DFT results

Crystal; Space group; Method; Result
tetragonal In2Ir3Mg; P4/mmm; DFT (r2SCAN); "interband imaginary permittivity ε″ at 0.5 eV 29; interband imaginary permittivity ε″ at 0.75 eV 21; interband imaginary permittivity ε″ at 1 eV 19; interband imaginary permittivity ε″ at 1.25 eV 21; interband imaginary permittivity ε″ at 1.5 eV 20; interband imaginary permittivity ε″ at 2 eV 17"
Mg5ZrAg6; Immm; DFT (r2SCAN); "interband imaginary permittivity ε″ at 3 eV 6.4; interband imaginary permittivity ε″ at 5 eV 4.0"
tetragonal IrLiPa; P4/nmm; DFT (r2SCAN); "interband imaginary permittivity ε″ at 0.5 eV 1.4; interband imaginary permittivity ε″ at 0.75 eV 19; interband imaginary permittivity ε″ at 1 eV 26; interband imaginary permittivity ε″ at 1.25 eV 22; interband imaginary permittivity ε″ at 1.5 eV 25; interband imaginary permittivity ε″ at 2 eV 13"
SmMo6Se8; R-3; DFT (r2SCAN); "interband imaginary permittivity ε″ at 0.5 eV 7.9; interband imaginary permittivity ε″ at 0.75 eV 4.0; interband imaginary permittivity ε″ at 1 eV 2.4; interband imaginary permittivity ε″ at 1.25 eV 3.8; interband imaginary permittivity ε″ at 1.5 eV 4.7; interband imaginary permittivity ε″ at 2 eV 12"
tetragonal B2Cu2Rh5Si; P4/mbm; DFT (r2SCAN); "interband imaginary permittivity ε″ at 3 eV 13; interband imaginary permittivity ε″ at 5 eV 7.7"
Zr3NiIr2Zn2In; Amm2; DFT (r2SCAN); "interband imaginary permittivity ε″ at 0.5 eV 118; interband imaginary permittivity ε″ at 0.75 eV 58; interband imaginary permittivity ε″ at 1 eV 29; interband imaginary permittivity ε″ at 1.25 eV 18; interband imaginary permittivity ε″ at 1.5 eV 21; interband imaginary permittivity ε″ at 2 eV 24"
orthorhombic Bi2In8Sn; Immm; DFT (r2SCAN); "interband imaginary permittivity ε″ at 3 eV 8.4; interband imaginary permittivity ε″ at 5 eV 2.2"
Ti2Pd2Au2InAl; P-4m2; DFT (r2SCAN); "interband imaginary permittivity ε″ at 3 eV 15; interband imaginary permittivity ε″ at 5 eV 9.9"
tetragonal BiCaZr; P4/nmm; r2SCAN+rVV10; "interband imaginary permittivity ε″ at 3 eV 15; interband imaginary permittivity ε″ at 5 eV 8.9"
LiCuZn6; Pmm2; DFT (r2SCAN); "interband imaginary permittivity ε″ at 0.5 eV 118; interband imaginary permittivity ε″ at 0.75 eV 38; interband imaginary permittivity ε″ at 1 eV 16; interband imaginary permittivity ε″ at 1.25 eV 8.7; interband imaginary permittivity ε″ at 1.5 eV 7.4; interband imaginary permittivity ε″ at 2 eV 23"
tetragonal GeLaRuSi2; I4mm; DFT (r2SCAN); "interband imaginary permittivity ε″ at 3 eV 15; interband imaginary permittivity ε″ at 5 eV 11"
tetragonal zirconium diantimonide (ZrSb2); I4/mcm; DFT (r2SCAN); "interband imaginary permittivity ε″ at 0.5 eV 26; interband imaginary permittivity ε″ at 0.75 eV 16; interband imaginary permittivity ε″ at 1 eV 14; interband imaginary permittivity ε″ at 1.25 eV 18; interband imaginary permittivity ε″ at 1.5 eV 27; interband imaginary permittivity ε″ at 2 eV 23"
tetragonal Co2PtY3; P4/mmm; DFT (r2SCAN); "interband imaginary permittivity ε″ at 3 eV 13; interband imaginary permittivity ε″ at 5 eV 9.6"
Hf3PtCu2Zn3; P-62m; DFT (r2SCAN); "interband imaginary permittivity ε″ at 0.5 eV 75; interband imaginary permittivity ε″ at 0.75 eV 46; interband imaginary permittivity ε″ at 1 eV 25; interband imaginary permittivity ε″ at 1.25 eV 17; interband imaginary permittivity ε″ at 1.5 eV 15; interband imaginary permittivity ε″ at 2 eV 29"
orthorhombic Ga4In3Pd4; Immm; DFT (r2SCAN); "interband imaginary permittivity ε″ at 3 eV 11; interband imaginary permittivity ε″ at 5 eV 6.6"
Au2Bi; Fd-3m; DFT (r2SCAN); "interband imaginary permittivity ε″ at 3 eV 30; interband imaginary permittivity ε″ at 5 eV 5.9"
monoclinic Cu2Ni2Zn; C2/m; DFT (r2SCAN); "interband imaginary permittivity ε″ at 0.5 eV 44; interband imaginary permittivity ε″ at 0.75 eV 31; interband imaginary permittivity ε″ at 1 eV 26; interband imaginary permittivity ε″ at 1.25 eV 23; interband imaginary permittivity ε″ at 1.5 eV 23; interband imaginary permittivity ε″ at 2 eV 17"
trigonal Ba2LaTe3; P-3m1; r2SCAN+rVV10; "interband imaginary permittivity ε″ at 0.5 eV 17; interband imaginary permittivity ε″ at 0.75 eV 7.6; interband imaginary permittivity ε″ at 1 eV 2.0; interband imaginary permittivity ε″ at 1.25 eV 2.1; interband imaginary permittivity ε″ at 1.5 eV 3.1; interband imaginary permittivity ε″ at 2 eV 0.28"
cubic AgPd2Sn; Fm-3m; DFT (r2SCAN); "interband imaginary permittivity ε″ at 3 eV 5.8; interband imaginary permittivity ε″ at 5 eV 5.4"
hexagonal In4LaMg6; P-6m2; DFT (r2SCAN); "interband imaginary permittivity ε″ at 0.5 eV 82; interband imaginary permittivity ε″ at 0.75 eV 55; interband imaginary permittivity ε″ at 1 eV 59; interband imaginary permittivity ε″ at 1.25 eV 48; interband imaginary permittivity ε″ at 1.5 eV 40; interband imaginary permittivity ε″ at 2 eV 25"
monoclinic Ag2Se6Sn3; C2/m; DFT (r2SCAN); "interband imaginary permittivity ε″ at 3 eV 8.7; interband imaginary permittivity ε″ at 5 eV 11"
cubic AlCrNiRu; F-43m; DFT (r2SCAN); "interband imaginary permittivity ε″ at 0.5 eV 52; interband imaginary permittivity ε″ at 0.75 eV 26; interband imaginary permittivity ε″ at 1 eV 34; interband imaginary permittivity ε″ at 1.25 eV 43; interband imaginary permittivity ε″ at 1.5 eV 33; interband imaginary permittivity ε″ at 2 eV 23"
orthorhombic Ge3Rh4Y2; Cmce; DFT (r2SCAN); "interband imaginary permittivity ε″ at 3 eV 13; interband imaginary permittivity ε″ at 5 eV 8.2"
tetragonal AgPd9Sb2; P4/mmm; DFT (r2SCAN); "interband imaginary permittivity ε″ at 0.5 eV 65; interband imaginary permittivity ε″ at 0.75 eV 56; interband imaginary permittivity ε″ at 1 eV 65; interband imaginary permittivity ε″ at 1.25 eV 58; interband imaginary permittivity ε″ at 1.5 eV 42; interband imaginary permittivity ε″ at 2 eV 26"